Simulation summary

PBE+D3(BJ)+U predicts that RbCd2AsS (space group I-4m2) has a unit cell volume (10 atoms) of 318.4 Å³ and a volume per atom of 31.84 Å³.

PBE+D3 predicts that indium nitride (space group F-43m) has a unit cell volume of 125.4 Å³ and a number of atoms in the cell of 8.